Task: estimate the derived from HSE06, and from the study of self-trapping (r2SCAN+rVV10, with the carrier's self-interaction removed), with any spin-orbit correction result for Cs2WO(O2)F4 (space group Cmc21).
Answer: computed band gap, with any spin-orbit shift, less the depth of the self-trapped hole's level 1.90 eV

Q: What does derived from HSE06, and from the study of self-trapping (r2SCAN, with the carrier's self-interaction removed), with any spin-orbit correction give for andalusite-type Al2GeO5?
A: The computed band gap, with any spin-orbit shift, less the depth of the self-trapped hole's level is 3.04 eV.